compound, symmetry, system, method, remark, result, measured
Al10Ru2Sr, Cmcm, -, r2SCAN meta-GGA, -, mean net atomic charge of Sr from Bader analysis 1.23 e; mean net atomic charge of Ru from Bader analysis -4.80 e; mean net atomic charge of Al from Bader analysis 0.84 e, -
C5H2N4, Pca21, -, r2SCAN+rVV10 shifted to the HSE06 gap, -, refractive index in the long-wavelength limit 1.85; high-frequency dielectric constant ε∞ 3.43; refractive index at a wavelength of 589 nm 1.94; double refraction at long wavelengths 0.347; 589 nm birefringence 0.364; Abbe coefficient 11, -
Heusler SnTiRu2, -, -, r2SCAN meta-GGA, -, heat of formation -0.65 eV atom⁻¹, -
In3Ru, P42/mnm, "Sn atom occupying an In lattice site (Sn_In), lattice site 8j, frac. coords. 0.34 0.34 0.26, grown under conditions where the defect forms most readily", r2SCAN with HSE06 band edges, -, defect formation energy at the valence band maximum (q = +1) -0.34 eV; defect formation energy at the valence band maximum (q = 0) 0.20 eV, -
HfO2, P42/nmc, +3% uniaxial strain along [001], HLE17, -, calculated VBM–CBM gap 4.98 eV, unstrained HfO2 (phase not stated): band gap = 5.55 eV
RhNiSrP2, I-4m2, -, r2SCAN meta-GGA, -, Ni quadrupolar coupling magnitude 8.66 MHz; highest-frequency Ni NQR line 4.33 MHz; principal component of the electric field gradient at the rhodium site 2.34 ×10²¹ V/m²; Rh quadrupolar asymmetry parameter ηQ 0.00; principal component of the electric field gradient at the phosphorus site 0.25 ×10²¹ V/m²; P quadrupolar asymmetry parameter ηQ 0.32, -
BaLa2BeO5, P21/c, -, r2SCAN shifted to the HSE06 gap, -, "E_onset (direct absorption, α = 1/μm) 5.76 eV; calculated absorption onset energy minus bandgap 0.36 eV; E_onset (direct absorption, α = 10/μm) 6.17 eV; direct absorption coefficient at 589 nm 0.00 per μm; ideal solar cell efficiency for a 0.5 μm thick absorber with direct absorption only 0.0 %", -
CuTb2Ge4O12, P-1, -, r2SCAN+U, -, principal component of the electric field gradient at the copper site -15.0 ×10²¹ V/m²; Cu quadrupolar asymmetry parameter ηQ 0.02; Cu quadrupolar coupling magnitude 79.9 MHz; highest-frequency Cu NQR line 40.0 MHz, -
PbKCsO3, C2/c, -, r2SCAN shifted to the HSE06 gap, -, refractive index in the long-wavelength limit 1.88; high-frequency dielectric constant ε∞ 3.53; refractive index at a wavelength of 589 nm 1.95; double refraction at long wavelengths 0.094; 589 nm birefringence 0.110; Abbe coefficient 13, -
ordered Cd0.2Zn0.8Te, P3m1, -, "the study of doping limits (r2SCAN+rVV10, against HSE06's band edges)", -, CBM energy minus n-type Fermi-level pinning energy 0.453 eV, -
AuNiF, Pmn21, -, r2SCAN meta-GGA, without LO-TO splitting, highest-frequency Γ mode without LO–TO splitting 444 1/cm, -
B4TeO8, C2/c, 600 K, r2SCAN meta-GGA, -, 100 × F_cubic/F_harmonic at classical thermal displacements 14; % of heat-carrying phonon scattering from 4ph processes 9; percentage contribution of tunneling to thermal conductivity 18, -
Zn4CdMgO6, P3m1, -, DFT (PBEsol), -, heat of formation -1.57 eV atom⁻¹, -
copper monosulfide, P63mc, -, r2SCAN meta-GGA, -, lowest zone-center optical phonon frequency (negative if imaginary) 25.40 1/cm, -
LaAsP4, P21/m, -, r2SCAN meta-GGA, -, LTC in the direction of easiest heat flow at 300 K from the phonon Boltzmann equation at the r2SCAN level 5.55 W m⁻¹ K⁻¹, -
Mn3O4F2, P21/c, -, r2SCAN+U, -, saturation magnetization 1.35 T, -
strontium metaphosphate, P21/c, 600 K, r2SCAN meta-GGA, -, 100 × F_cubic/F_harmonic at classical thermal displacements 19; % of heat-carrying phonon scattering from 4ph processes 28; percentage contribution of tunneling to thermal conductivity 38, -
Rh2ZnIn, P4/mmm, -, r2SCAN meta-GGA, -, principal component of the electric field gradient at the rhodium site -1.85 ×10²¹ V/m²; Rh quadrupolar asymmetry parameter ηQ 0.27; principal component of the electric field gradient at the zinc site -0.44 ×10²¹ V/m²; Zn quadrupolar asymmetry parameter ηQ 0.00; Zn quadrupolar coupling magnitude 1.29 MHz; highest-frequency Zn NQR line 0.386 MHz, -
TiCsF4, P4/nmm, -, r2SCAN+U, -, antiferromagnetic ordering temperature 27 K; magnetic transition temperature (MFA) 67 K; θCW -67 K; energy width of the spin-wave spectrum 34 meV; max. magnon speed 15 km/s, -
AlNi4Sc, F-43m, -, r2SCAN meta-GGA, -, interband contribution to ε2 at 0.5 eV 139; interband contribution to ε2 at 0.75 eV 47; interband contribution to ε2 at 1 eV 50; interband contribution to ε2 at 1.25 eV 43; interband contribution to ε2 at 1.5 eV 35; interband contribution to ε2 at 2 eV 14, -
SnPt2Rh8, C2/m, -, r2SCAN meta-GGA, -, principal component of the electric field gradient at the tin site 1.68 ×10²¹ V/m²; Sn quadrupolar asymmetry parameter ηQ 0.62, -
Ga2MgSr4, R-3m, -, r2SCAN meta-GGA, -, C_abs/V of a small sphere in water (400–700 nm) 25 μm²/μm³; C_abs/V of a small sphere in water (700–1350 nm) 7.9 μm²/μm³, -
SbP4O12, P-1, -, r2SCAN meta-GGA, -, me* (DOS) 2.4 m0; effective density of states in the conduction band at 300 K 9.3e+19 cm⁻³; energy difference between the first and second conduction bands 1.89 eV; effective mass of holes 13 m0; DOS effective mass m*_DOS (holes) 13 m0; Nv at 300 K 1.1e+21 cm⁻³, -
GaHfRh2, Fm-3m, -, r2SCAN meta-GGA, -, unscreened plasma energy of the conduction electrons 4.53 eV; lowest plasmon energy 14.74 eV; solar absorptance αs (opaque) 53 %; T_vis of a 10 nm film 31 %; average interband ε₂ between 800 and 2500 nm 12, -
Y4Ca3S8, C2/m, -, r2SCAN meta-GGA, "metallic, and in good metals electrons carry most of the heat", bulk/shear modulus ratio 1.48; compressional wave velocity 6.11 km/s; shear wave velocity 3.64 km/s; average speed of sound 4.03 km/s; Debye temperature (ΘD) 420 K; minimum phonon thermal conductivity 0.91 W m⁻¹ K⁻¹, -
MnNiO2F2, P2/c, -, r2SCAN+U, -, 1D u_rms(Ni) at 298 K 0.065 Å; 1D u_rms(Mn) at 298 K 0.057 Å; 1D u_rms(O) at 298 K 0.072 Å; 1D u_rms(F) at 298 K 0.082 Å, -
NiCoLaGe2, I-4m2, -, r2SCAN meta-GGA, -, Co quadrupolar coupling magnitude 29.1 MHz; highest-frequency Co NQR line 6.23 MHz; principal component of the electric field gradient at the nickel site -2.40 ×10²¹ V/m²; Ni quadrupolar asymmetry parameter ηQ 0.00; Ni quadrupolar coupling magnitude 9.41 MHz; highest-frequency Ni NQR line 4.70 MHz, -
V6AgO15, P-1, -, r2SCAN+U, -, mean net atomic charge of Ag from Bader analysis 0.89 e; mean net atomic charge of V from Bader analysis 2.30 e; mean net atomic charge of O from Bader analysis -0.98 e, -
FeIn3, P42/mnm, -, HSE06 hybrid DFT, "doubtful: a missing or small moment may come from starting with too little spin, or none", heat of formation 0.37 eV atom⁻¹, -
PtRhNi2W, P21/m, -, r2SCAN meta-GGA, -, N(EF) with SOC 0.72 per eV per atom; cohesive energy including spin-orbit coupling 5.56 eV atom⁻¹, -
InTi4Zr, Cmmm, -, r2SCAN meta-GGA, -, logarithmic volume derivative of the magnetic moment 5.70; inverse volume compressibility 99.5 GPa, -
PtLa2Se, R-3m, -, r2SCAN+rVV10, -, V/N 28.2 Å^3/atom, -